First-principles data

HfRh2Al5 [No. 139]
functional: r2SCAN
ρλ along the worst axis: 27.7 ×10⁻¹⁶ Ω m²

KAuCdS2 [No. 13], using the KAuCdSe2 cell parameters
functional: PBEsol
Voigt–Reuss–Hill shear modulus: 6.48 GPa
Young's modulus (Voigt–Reuss–Hill average): 16.70 GPa
Poisson's ratio from the Hill-averaged bulk and shear moduli: 0.289
polycrystalline P-wave velocity: 2.103 km/s
transverse sound velocity vt of the polycrystalline aggregate: 1.146 km/s

Pt4AgSn5 [No. 63]
functional: r2SCAN
V/N: 20.8 Å³ per atom

TiAsTe [No. 71]
functional: HSE06 + spin-orbit coupling
undoped Seebeck coefficient α at room temperature (scattering rate ∝ DOS): -21 uV/K
undoped Seebeck coefficient α at 600 K (scattering rate ∝ DOS): -34 uV/K
undoped Seebeck coefficient α at 900 K (scattering rate ∝ DOS): -34 uV/K